Calculated properties

Within r²SCAN, Sr2CuInO3S in P4/nmm is found to have a bandgap pressure coefficient α_P of 99.0 meV/GPa, a calculated derivative of the band gap with respect to ln V of -9.09 eV, a calculated derivative of the smallest direct gap with respect to ln V of -9.09 eV and a modulus of hydrostatic compression of 91.8 GPa.